Simulation summary

r2SCAN gives Ta4CoNi (space group P4/mcc) a heat of formation of -0.22 eV per atom.
r2SCAN gives Sc2BiAs (space group P4/nmm) a heat of formation of -1.16 eV per atom.
r2SCAN gives Ir₂CuGa₂ (space group P4/mbm) a heat of formation of -0.26 eV per atom.
r²SCAN+U+rVV10 predicts that Li₄VI₆F (space group Cm) has a heat of formation of -1.34 eV per atom.
vdW-DF-cx predicts that RbScGeBr₂Cl₄ (space group C2) has a heat of formation of -1.90 eV per atom.
PBEsol gives NaInS2 (space group P-3m1) a heat of formation of -0.91 eV per atom.
optB88-vdW predicts that Cd₃Hg₂SeTe₄ (space group R3m) (remark: doubtful: it includes the strain energy of another functional's geometry) has a heat of formation of -0.28 eV per atom.
PET-OMAD-S (machine-learned potential) predicts that Pt₆GeSi₂ (space group Fmmm) has a heat of formation of -0.62 eV per atom.
HSE06 gives Y₂InC (space group R3̄m) (remark: doubtful: it includes the strain energy of another functional's geometry) a heat of formation of -0.54 eV per atom.
r2SCAN predicts that LaPd₂In₄ (space group Pnma) has a heat of formation of -0.69 eV per atom.
PET-OMAD-S (machine-learned potential) predicts that Al₂BiPTe₄ (space group P2/m) has a heat of formation of -0.01 eV per atom.
r²SCAN+rVV10 predicts that Sr₁₄Nb₆O₂₉ (space group P1) has a heat of formation of -3.22 eV per atom.